Simulation summary

r²SCAN gives monoclinic Ta8WMo2 (C2/m) an average Bader volume of Ta of 16.7 Å^3, an average Bader volume of W of 20.3 Å^3 and an average Bader volume of Mo of 18.1 Å^3.
r²SCAN predicts that NbCuGa (P21/m) has an average Bader volume of Nb of 16.3 Å^3, an average Bader volume of Cu of 13.0 Å^3 and an average Bader volume of Ga of 15.4 Å^3.
r²SCAN gives tetragonal Hf2ZrAuN (P4/mmm) an average Bader volume of Hf of 14.8 Å^3, an average Bader volume of Zr of 14.3 Å^3, an average Bader volume of Au of 30.1 Å^3 and an average Bader volume of N of 11.6 Å^3.
r²SCAN+rVV10 predicts that tetragonal AuAlSe2 (P42/m) has an average Bader volume of Au of 30.9 Å^3, an average Bader volume of Al of 6.1 Å^3 and an average Bader volume of Se of 35.8 Å^3.
r²SCAN gives orthorhombic La2Pd3Al2 (Cmcm) an average Bader volume of La of 22.1 Å^3, an average Bader volume of Pd of 27.9 Å^3 and an average Bader volume of Al of 10.9 Å^3.
r²SCAN+rVV10 gives monoclinic CsSnCl3 (P21/c) an average Bader volume of Cs of 37.4 Å^3, an average Bader volume of Sn of 27.5 Å^3 and an average Bader volume of Cl of 32.9 Å^3.
r²SCAN predicts that Ti5Mn4Au (P4/mmm) has an average Bader volume of Ti of 10.4 Å^3, an average Bader volume of Mn of 17.0 Å^3 and an average Bader volume of Au of 22.4 Å^3.
r²SCAN gives monoclinic La8PtAu2 (C2/m) an average Bader volume of La of 28.8 Å^3, an average Bader volume of Pt of 37.1 Å^3 and an average Bader volume of Au of 36.1 Å^3.
r²SCAN gives orthorhombic Pd3Ag (Pmm2) an average Bader volume of Pd of 15.7 Å^3 and an average Bader volume of Ag of 15.0 Å^3.
r²SCAN predicts that hexagonal MnAuGa (P-6m2) has an average Bader volume of Mn of 12.5 Å^3, an average Bader volume of Au of 21.8 Å^3 and an average Bader volume of Ga of 15.3 Å^3.
r²SCAN predicts that orthorhombic Zr3IrGa3 (Cmcm) has an average Bader volume of Zr of 15.7 Å^3, an average Bader volume of Ir of 24.4 Å^3 and an average Bader volume of Ga of 18.5 Å^3.
r²SCAN predicts that hexagonal LaNiP (P63/mmc) has an average Bader volume of La of 20.8 Å^3, an average Bader volume of Ni of 15.3 Å^3 and an average Bader volume of P of 21.4 Å^3.
r²SCAN gives Nb2Rh2InBi (I-42d) an average Bader volume of Nb of 16.3 Å^3, an average Bader volume of Rh of 21.5 Å^3, an average Bader volume of In of 20.2 Å^3 and an average Bader volume of Bi of 24.8 Å^3.
r²SCAN+rVV10 predicts that monoclinic CsCuHgS2 (P2/c) has an average Bader volume of Cs of 36.2 Å^3, an average Bader volume of Cu of 17.2 Å^3, an average Bader volume of Hg of 22.4 Å^3 and an average Bader volume of S of 28.3 Å^3.
r²SCAN+rVV10 gives orthorhombic Ba3GeO (Imma) an average Bader volume of Ba of 28.8 Å^3, an average Bader volume of Ge of 49.6 Å^3 and an average Bader volume of O of 16.0 Å^3.
r²SCAN+U+rVV10 gives trigonal CsAgMoCl6 (P312) an average Bader volume of Cs of 38.6 Å^3, an average Bader volume of Ag of 19.4 Å^3, an average Bader volume of Mo of 12.5 Å^3 and an average Bader volume of Cl of 31.3 Å^3.